Li2Cu4AlSi (P4/mmm) was studied in r2SCAN, harmonic, at constant volume, where its molar heat capacity at constant volume at 298 K (harmonic, r²SCAN) equals 174.4 J/(mol K).
LaReH9 (P-6m2) (element: H) was studied in r2SCAN, harmonic, at constant volume, where its molar heat capacity at constant volume at 298 K (harmonic, r²SCAN) equals 103 J/(mol K).
Within r2SCAN, harmonic, at constant volume, B1 Na1 O5 Te1 (C2) is found to have a molar heat capacity at constant volume at 298 K (harmonic, r²SCAN) of 132.8 J/(mol K).
ThOF2 (I41/amd) was studied in r2SCAN+rVV10, harmonic, at constant volume, where its molar heat capacity at constant volume at 298 K (harmonic, r²SCAN) equals 84.4 J/(mol K).
Ba3 Cl2 Mg1 S3 (P6$_{3}$/mcm) was studied in r2SCAN+rVV10, harmonic, at constant volume, where its molar heat capacity at constant volume at 298 K (harmonic, r²SCAN) equals 213.3 J/(mol K).
Ru1 Sb2 Te1 (P2$_{1}$/c) (element: Sb) was studied in r2SCAN+rVV10, harmonic, at constant volume, where its molar heat capacity at constant volume at 298 K (harmonic, r²SCAN) equals 94.8 J/(mol K).
orthorhombic Cu2GeSe3 (Imm2) (element: Ge) was studied in r2SCAN+rVV10, harmonic, at constant volume, where its molar heat capacity at constant volume at 298 K (harmonic, r²SCAN) equals 142.2 J/(mol K). In experiments on it, the heat capacity is 148 J/(mol K) (300 K).
Within r2SCAN+rVV10, harmonic, at constant volume, Cs2 I6 Li1 Sc1 (Fm-3m) is found to have a molar heat capacity at constant volume at 298 K (harmonic, r²SCAN) of 244 J/(mol K).
Within r2SCAN+D4, harmonic, at constant volume, Al1 Br3 Cl4 Te1 (P2$_{1}$3) is found to have a molar heat capacity at constant volume at 298 K (harmonic, r²SCAN) of 207.9 J/(mol K).
Within r2SCAN+rVV10, harmonic, at constant volume, LiBaInSb2 (I-4m2) (element: Ba) is found to have a molar heat capacity at constant volume at 298 K (harmonic, r²SCAN) of 119.0 J/(mol K).
Within r2SCAN+rVV10, harmonic, at constant volume, Al1 Sc1 Se3 (C2/m) is found to have a molar heat capacity at constant volume at 298 K (harmonic, r²SCAN) of 114.5 J/(mol K).
Pd1 Pr1 Sb2 (P4/nmm) was studied in r2SCAN+rVV10, harmonic, at constant volume, where its molar heat capacity at constant volume at 298 K (harmonic, r²SCAN) equals 97.2 J/(mol K).
Within r2SCAN, harmonic, at constant volume, Mo2N (P63/mmc) is found to have a molar heat capacity at constant volume at 298 K (harmonic, r²SCAN) of 61.2 J/(mol K). As measured, Mo2N (phase not stated) has a heat capacity of 60.3 J/(mol K) (294 K, approximate value).
Within r2SCAN, harmonic, at constant volume, O6 Te1 W1 (R-3) (element: Te) is found to have a molar heat capacity at constant volume at 298 K (harmonic, r²SCAN) of 144.0 J/(mol K).
Gd1 H6 Mn1 Os1 (F-43m) (element: H) was studied in r2SCAN, harmonic, at constant volume, where its molar heat capacity at constant volume at 298 K (harmonic, r²SCAN) equals 122.4 J/(mol K).
Within r2SCAN, harmonic, at constant volume, K2NaAlF6 (Fm-3m) is found to have a molar heat capacity at constant volume at 298 K (harmonic, r²SCAN) of 211 J/(mol K).